| Compound | Space group | Theory | Result | measured |
|---|---|---|---|---|
| rock-salt NSc | - | r²SCAN, harmonic, at constant volume | r2SCAN harmonic phonon heat capacity at 298 K 37.4 J/(mol K) | heat capacity = 37.1 J/(mol K) (298.15 K) |
| Au4Mn3Pd2 | P-1, #2 | r2SCAN | E_hull 45 meV/atom; cohesive energy E_c 3.84 eV atom⁻¹; total density of states (TDOS) at E_F 0.31 per eV per atom; bare Sommerfeld coefficient 6.57 mJ/(mol K²); crystal density 13.29 g/cc; formation energy per atom including spin-orbit coupling -0.344 eV atom⁻¹ | - |
| Fe3Si2 | R-3m | PBEsol+DMFT | coefficient of the T-linear term in the electronic heat capacity 57.45 mJ/(mol K²) | - |
| C2NbTi | P4/mmm, #123 | r2SCAN | E_hull 7 meV/atom; cohesive energy E_c 7.43 eV atom⁻¹; total density of states (TDOS) at E_F 0.30 per eV per atom; bare Sommerfeld coefficient 2.84 mJ/(mol K²); crystal density 6.37 g/cc | - |
| MnO4Rh | P2_1/c, #14 | r²SCAN+U | E_hull 21 meV/atom; total density of states (TDOS) at E_F 0.11 per eV per atom; bare Sommerfeld coefficient 1.62 mJ/(mol K²); crystal density 6.24 g/cc | - |
| In2Pt9Zn | P4/mmm, #123 | r2SCAN | E_hull 5 meV/atom; cohesive energy E_c 5.19 eV atom⁻¹; total density of states (TDOS) at E_F 0.76 per eV per atom; bare Sommerfeld coefficient 21.5 mJ/(mol K²); crystal density 18.07 g/cc; formation energy per atom including spin-orbit coupling -0.375 eV atom⁻¹ | - |
| Fe2IrPt | P4/mmm, #123 | r2SCAN | E_hull 0.0 meV/atom; cohesive energy E_c 5.82 eV atom⁻¹; total density of states (TDOS) at E_F 0.52 per eV per atom; bare Sommerfeld coefficient 4.88 mJ/(mol K²); crystal density 15.22 g/cc; formation energy per atom including spin-orbit coupling -0.270 eV atom⁻¹ | - |
| Ni3In7 with 1/6 of the Ni sublattice occupied by Cu and 1/14 of the In sublattice by Sb | - | r2SCAN | ΔV/V on formation from the elements -9.94 %; formation energy (E_form) -0.1464 eV/atom; energy relative to competing phases 0.0330 eV/atom | - |